crystal	symmetry	functional	density of states N(E) averaged over approximately E$_{F}$ ± 0.2 eV [states/eV per atom]
NbCu2Al	P63/mmc	r2SCAN-L	0.328
Ti$_{2}$PdNiZn$_{2}$In$_{2}$	P$\bar{4}$m2, No. 115	PBEsol	0.524